Within r²SCAN, SrHfP$_2$ in R-3m is found to have a volume of the conventional unit cell (hexagonal axes, Z = 3) of 272.8 Å³.

Co$_3$Ir in P-6m2 was studied in SOGGA11, where its volume of the conventional unit cell equals 49.69 Å³ and its number of formula units Z equals 1.

Within PBE, SiTiN$_2$ in R-3m is found to have a volume of the conventional unit cell (hexagonal axes, Z = 3) of 104.0 Å³.

SnSi$_7$ in I-42m was studied in GFN1-xTB (tight binding), where its volume of the conventional unit cell equals 366.6 Å³ and its number of atoms in the cell equals 16.

Within r2SCAN+rVV10, TiPtSe$_4$ in C2/m is found to have a volume of the conventional unit cell of 267.8 Å³ and a number of formula units Z of 2.

Within PBEsol+D3, BaI2 in I4/mmm is found to have a volume of the conventional unit cell (Z = 2) of 269.6 Å³.

PrCo6GaSi5 in P6mm was studied in PBE, where its volume of the conventional unit cell equals 168.7 Å³, its number of atoms in the cell equals 13 and its volume per atom equals 12.98 Å³.

Ga$_7$P$_2$As$_3$Sb$_2$ in Cm was studied in r²SCAN, where its volume of the conventional unit cell (28 atoms) equals 660.7 Å³.

Li9Mg2ZnO3 in P-3m1 was studied in MACE-MPA-0 (machine-learned potential), where its volume of the conventional unit cell equals 200.2 Å³ and its number of atoms in the cell equals 15.

AuFeV$_2$O$_7$ in C2 was studied in PBE, where its volume of the conventional unit cell equals 293.3 Å³ and its number of atoms in the cell equals 22.

BiAuS2 in R-3m was studied in r²SCAN, where its volume of the conventional unit cell (hexagonal axes, Z = 3) equals 343.2 Å³.

Within PBEsol, CaBi$_3$Fe$_3$TiO$_{12}$ in R3 (remark: doubtful) is found to have a volume of the conventional unit cell (hexagonal axes) of 698.0 Å³ and a number of formula units Z of 3.

Ti$_2$VS$_4$ in C2/m was studied in r²SCAN, where its volume of the conventional unit cell equals 238.8 Å³ and its number of atoms in the cell equals 14.

CuInSe2 in P-4m2 was studied in WC, where its volume of the conventional unit cell (Z = 1) equals 96.61 Å³.

xenotime ErPO$_4$ was studied in optB86b-vdW, where its volume of the conventional unit cell (Z = 4) equals 281.5 Å³.

Be$_5$Ti in P6/mmm was studied in HISS, where its volume of the conventional unit cell equals 55.40 Å³ and its number of formula units Z equals 1.

Within r2SCAN+rVV10, LaAuSb$_2$ in P4/nmm is found to have a volume of the conventional unit cell (8 atoms) of 208.5 Å³.

Within r2SCAN+rVV10, In$_2$GeTe$_4$ in I-4 is found to have a volume of the conventional unit cell (14 atoms) of 506.0 Å³.

NdPt2 in Fd-3m was studied in r2SCAN0, where its volume of the conventional unit cell (Z = 8) equals 459.1 Å³.

Within MACE-MPA-0+D3(BJ) (machine-learned potential), Sr$_2$PbSnO$_6$ in P2$_1$/c is found to have a volume of the conventional unit cell of 284.9 Å³ and a number of atoms in the cell of 20.

Within r²SCAN, FeNi$_2$PtN in P4/mmm is found to have a volume of the conventional unit cell (5 atoms) of 55.10 Å³ and a volume per atom of 11.02 Å³.

Within HSEsol, CuGa$_4$AlTe$_8$ in P-42m is found to have a volume of the conventional unit cell (Z = 1) of 409.6 Å³.

rocksalt BP was studied in PBEsol, where its volume of the conventional unit cell (Z = 4) equals 79.01 Å³.

InGaO3 in Pm-3m was studied in PBEsol, where its volume of the conventional unit cell (Z = 1) equals 56.74 Å³.

SnSi2CGe2 in Cm was studied in r²SCAN, where its volume of the conventional unit cell equals 227.0 Å³, its number of formula units Z equals 2 and its volume per atom equals 18.92 Å³.

CaMg3Nb5 in P21/m was studied in r²SCAN, where its volume of the conventional unit cell equals 771.1 Å³ and its number of formula units Z equals 4.

Within PBEsol, ScMoO$_2$ in R-3m is found to have a volume of the conventional unit cell (hexagonal axes) of 148.6 Å³ and a number of formula units Z of 3.

Within optB86b-vdW, Ba$_2$SrAs$_2$S$_6$ in Cc is found to have a volume of the conventional unit cell (Z = 4) of 1168 Å³.

α-RbN$_3$ in I4/mcm was studied in PET-OMAD-S (machine-learned potential), where its volume of the conventional unit cell equals 291.9 Å³ and its number of formula units Z equals 4.

PbF2 in Fm-3m was studied in PBEsol, where its volume of the conventional unit cell equals 204.7 Å³, its number of atoms in the cell equals 12 and its volume per atom equals 17.05 Å³.

Cd4Te3S in I-42m was studied in r²SCAN, where its volume of the conventional unit cell (16 atoms) equals 521.3 Å³.

Mg$_3$Cd$_3$Se$_2$Te$_4$ in Cm was studied in PBEsol, where its volume of the conventional unit cell (24 atoms) equals 747.5 Å³.